Computed values

tetragonal Ti8In (I4/mmm, no. 139)
functional: PBEsol
volume of the conventional unit cell: 307.0 Å³
number of atoms in the cell: 18

cubic Fe17Ni12 (I-43m, no. 217)
functional: r2SCAN
volume of the conventional unit cell (Z = 2): 665.8 Å³

Li6ZrSn (Amm2)
functional: r²SCAN+rVV10
volume of the conventional unit cell: 313.9 Å³
number of atoms in the cell: 16

tetragonal PdCuIn4 (I422, no. 97)
functional: SCAN+rVV10
volume of the conventional unit cell: 232.6 Å³
number of formula units Z: 2
volume per atom: 19.38 Å³

hexagonal Hf4SiC2P (P-6m2, no. 187)
functional: AM05
volume of the conventional unit cell (Z = 1): 119.2 Å³

triclinic PtSi3P2 (P1, no. 1)
functional: PBEsol
volume of the conventional unit cell (Z = 2): 202.8 Å³

monoclinic Cu4Al4TeS7 (Pm, no. 6)
functional: SCAN
volume of the conventional unit cell: 312.0 Å³
number of formula units Z: 1

hexagonal Hf6Sn2As (P-62m, no. 189)
functional: HSEsol
volume of the conventional unit cell (Z = 1): 184.5 Å³
volume per atom: 20.50 Å³

YTa3O9 (P21/m)
functional: r2SCAN
volume of the conventional unit cell: 322.1 Å³
number of formula units Z: 2
volume per atom: 12.39 Å³

orthorhombic Hf44AgB90 (Cmmm, no. 65)
functional: r2SCAN
volume of the conventional unit cell: 2673 Å³
number of formula units Z: 2

LaNiO3 (C2/c)
functional: SevenNet-0 (machine-learned potential)
remark: doubtful
volume of the conventional unit cell: 234.6 Å³
number of atoms in the cell: 20

cubic TiAuZnIn (F-43m, no. 216)
functional: PBEsol
volume of the conventional unit cell (16 atoms): 273.6 Å³
volume per atom: 17.10 Å³

tetragonal Fe2NiB2 (P4/mbm, no. 127)
functional: r2SCAN
remark: doubtful
volume of the conventional unit cell (10 atoms): 85.93 Å³
volume per atom: 8.593 Å³

hexagonal Al3NP2 (P63mc, no. 186)
functional: r2SCAN
volume of the conventional unit cell (Z = 2): 201.8 Å³
volume per atom: 16.81 Å³

RhCo3Ag2 (Amm2)
functional: r2SCAN
volume of the conventional unit cell: 164.5 Å³
number of formula units Z: 2

K3RbAu2P2 (Pm)
functional: r²SCAN+SOC
volume of the conventional unit cell: 230.4 Å³
number of formula units Z: 1